Cu2ZnGeTe4 (I-4), (101) surface, ending in Te over Zn | r2SCAN+rVV10 | vacuum work function: 5.1 eV
Na4AuTl(001) surface (Fmmm, No. 69), terminated by half a plane of Na, with Tl beneath | DFT (r2SCAN) | vacuum work function: 2.5 eV
TaMo2S3Se3 (Cm, No. 8), atomically thin sheet, 1L nanosheet | r2SCAN+D3(BJ) (remark: doubtful) | vacuum work function: 5.7 eV
beta-Nb2C (P-31m), (11-20) surface, 10.8 Å film | DFT (PBEsol) | vacuum work function: 3.4 eV
Au4Si(001) surface (C2221, No. 20), 11.7 Å thick | DFT (r2SCAN) | vacuum work function: 5.0 eV
Au3SnSb2(101) surface (I4/mmm, No. 139), terminated by half a plane of Sb, with Au beneath | DFT (r2SCAN) | vacuum work function: 4.7 eV
Y5Co5Ga (Cmcm), (010) surface, ending in 3 Y over 2 Co | DFT (r2SCAN) | vacuum work function: 2.6 eV
Zr2Ti2N3(31-1) surface (C2/m, No. 12) | DFT (r2SCAN) | vacuum work function: 3.0 eV